DFT results

Task: estimate the r2SCAN+rVV10 result for hexagonal La$_2$Ni$_2$Te [P-6m2, hexagonal].
Answer: V$_{zz}$ at the La nucleus -8.68 ×10²¹ V/m², asymmetry parameter η of the La EFG tensor 0.00, absolute value of eQV_zz/h at the lanthanum nucleus 43.2 MHz, highest nuclear quadrupole resonance frequency of lanthanum 9.27 MHz, V$_{zz}$ at the Te nucleus 6.41 ×10²¹ V/m² and asymmetry parameter η of the Te EFG tensor 0.00

Task: estimate the r2SCAN result for monoclinic Gd(HF)(BF$_4$)$_2$F [P2$_1$/m, monoclinic].
Answer: V$_{zz}$ at the Gd nucleus 14.6 ×10²¹ V/m², asymmetry parameter η of the Gd EFG tensor 0.06, absolute value of eQV_zz/h at the gadolinium nucleus 449 MHz, highest nuclear quadrupole resonance frequency of gadolinium 224 MHz, V$_{zz}$ at the H nucleus 3.16 ×10²¹ V/m² and asymmetry parameter η of the H EFG tensor 0.03

Task: estimate the r2SCAN result for Ba3SrMg8 [P3m1].
Answer: V$_{zz}$ at the Sr nucleus 1.37 ×10²¹ V/m², asymmetry parameter η of the Sr EFG tensor 0.00, absolute value of eQV_zz/h at the strontium nucleus 10.1 MHz and highest nuclear quadrupole resonance frequency of strontium 1.68 MHz

Q: What does r2SCAN give for cubic tantalum(II) oxide [Pm-3m, cubic]?
A: The V$_{zz}$ at the Ta nucleus is -31.9 ×10²¹ V/m², the asymmetry parameter η of the Ta EFG tensor is 0.00, the absolute value of eQV_zz/h at the tantalum nucleus is 2445 MHz, the highest nuclear quadrupole resonance frequency of tantalum is 524 MHz, the V$_{zz}$ at the O nucleus is -1.98 ×10²¹ V/m² and the asymmetry parameter η of the O EFG tensor is 0.00.

Q: What does r2SCAN+rVV10 give for vacancy-ordered double perovskite Cs$_2$NbCl$_6$?
A: The V$_{zz}$ at the Cs nucleus is -1.21 ×10²¹ V/m², the asymmetry parameter η of the Cs EFG tensor is 0.00, the absolute value of eQV_zz/h at the cesium nucleus is 0.101 MHz, the highest nuclear quadrupole resonance frequency of cesium is 0.022 MHz, the V$_{zz}$ at the Nb nucleus is -14.6 ×10²¹ V/m² and the asymmetry parameter η of the Nb EFG tensor is 0.00.

Task: estimate the r2SCAN result for RbLaTe2O8 [C2/c].
Answer: V$_{zz}$ at the Rb nucleus 2.17 ×10²¹ V/m², asymmetry parameter η of the Rb EFG tensor 0.63, absolute value of eQV_zz/h at the rubidium nucleus 7.00 MHz, highest nuclear quadrupole resonance frequency of rubidium 3.73 MHz, V$_{zz}$ at the La nucleus 5.81 ×10²¹ V/m² and asymmetry parameter η of the La EFG tensor 0.77

Q: What does r2SCAN give for LaCdNpO6 [P-31c]?
A: The V$_{zz}$ at the Np nucleus is -1.19 ×10²¹ V/m², the asymmetry parameter η of the Np EFG tensor is 0.00, the V$_{zz}$ at the O nucleus is -3.09 ×10²¹ V/m², the asymmetry parameter η of the O EFG tensor is 0.66, the absolute value of eQV_zz/h at the oxygen nucleus is 1.91 MHz and the highest nuclear quadrupole resonance frequency of oxygen is 0.535 MHz.

Task: estimate the r2SCAN+rVV10 result for cubic Ce$_3$GaBr$_3$ [Pm-3m, cubic].
Answer: V$_{zz}$ at the Ga nucleus -0.38 ×10²¹ V/m², asymmetry parameter η of the Ga EFG tensor 0.02, absolute value of eQV_zz/h at the gallium nucleus 1.58 MHz, highest nuclear quadrupole resonance frequency of gallium 0.791 MHz, V$_{zz}$ at the Br nucleus -6.54 ×10²¹ V/m² and asymmetry parameter η of the Br EFG tensor 0.09

Q: What does r2SCAN give for MgAg8Ga2 [C2/m]?
A: The V$_{zz}$ at the Mg nucleus is 0.23 ×10²¹ V/m², the asymmetry parameter η of the Mg EFG tensor is 0.27, the absolute value of eQV_zz/h at the magnesium nucleus is 1.09 MHz, the highest nuclear quadrupole resonance frequency of magnesium is 0.321 MHz, the V$_{zz}$ at the Ga nucleus is -2.28 ×10²¹ V/m² and the asymmetry parameter η of the Ga EFG tensor is 0.33.

Task: estimate the r2SCAN result for triclinic Ag$_8$AlSn$_2$ [P-1, triclinic].
Answer: V$_{zz}$ at the Al nucleus 0.99 ×10²¹ V/m², asymmetry parameter η of the Al EFG tensor 0.90, absolute value of eQV_zz/h at the aluminum nucleus 3.52 MHz and highest nuclear quadrupole resonance frequency of aluminum 0.946 MHz

Q: What does r2SCAN give for orthorhombic CuIn [Cmcm, orthorhombic]?
A: The V$_{zz}$ at the Cu nucleus is 3.47 ×10²¹ V/m², the asymmetry parameter η of the Cu EFG tensor is 0.15, the absolute value of eQV_zz/h at the copper nucleus is 18.5 MHz, the highest nuclear quadrupole resonance frequency of copper is 9.26 MHz, the V$_{zz}$ at the In nucleus is -5.16 ×10²¹ V/m² and the asymmetry parameter η of the In EFG tensor is 0.52.

Q: What does r2SCAN give for orthorhombic Ni$_4$CuZn [Cmmm, orthorhombic]?
A: The V$_{zz}$ at the Cu nucleus is -1.96 ×10²¹ V/m², the asymmetry parameter η of the Cu EFG tensor is 0.09, the absolute value of eQV_zz/h at the copper nucleus is 10.4 MHz, the highest nuclear quadrupole resonance frequency of copper is 5.23 MHz, the V$_{zz}$ at the Zn nucleus is -0.85 ×10²¹ V/m² and the asymmetry parameter η of the Zn EFG tensor is 0.26.